First-principles data

DFT-r2SCAN gives MnNbPdSe4 (manganese niobium palladium selenide) in Cm, monoclinic a bulk modulus of 47 GPa.
r2SCAN+rVV10 gives 1T-tantalum(IV) sulfide a bulk modulus of 49 GPa.
DFT-PBEsol gives intermetallic Nb2V3Mo in R-3m, rhombohedral a bulk modulus of 211 GPa.
DFT-r2SCAN predicts that AgNb2O6 (silver niobium oxide) in P2_1/c, monoclinic has a bulk modulus of 111 GPa.
DFT-r2SCAN gives LuRu2Si2 (lutetium ruthenium silicide) in I4/mmm, tetragonal a bulk modulus of 171 GPa.
r2SCAN+rVV10 predicts that Sr2Bi2HfTa2O12 in Pc, monoclinic has a bulk modulus of 97 GPa.
DFT-r2SCAN gives ScZrCu4Al2 in P4/mmm a bulk modulus of 130 GPa.
r2SCAN+rVV10 gives Ba3Sr2Au4Zn2 in P-3m1 a bulk modulus of 31 GPa.
DFT-r2SCAN gives V2Mo2C3 (vanadium molybdenum carbide) in I4/mmm, tetragonal a bulk modulus of 297 GPa.
DFT-r2SCAN gives LaBi2Al5S12 (lanthanum bismuth aluminum sulfide) in I4_1/acd, tetragonal a bulk modulus of 78 GPa.
DFT-r2SCAN predicts that LuTl3 in Pm-3m has a bulk modulus of 54 GPa.
DFT-r2SCAN gives intermetallic MnCoAl2 in P4/mmm, tetragonal a bulk modulus of 118 GPa.